monoclinic Bi$_2$Sb$_2$Se$_3$Te$_3$ in Cm / PBE+D3(BJ) / energy of formation -0.24 eV/atom
trigonal Zr$_2$TaC$_3$ in P$\bar{3}$m1 / DFT-PBEsol / energy of formation -0.88 eV/atom
rhombohedral K$_2$Na$_2$BeP$_2$ in R$\bar{3}$m / r2SCAN+rVV10 / energy of formation -0.48 eV/atom
vacancy-ordered double perovskite Cs$_2$WCl$_6$ in Fm$\bar{3}$m / DFT-PBE / energy of formation -1.46 eV/atom; vs experiment: formation enthalpy -1446 kJ/mol (298 K, combustion calorimetry)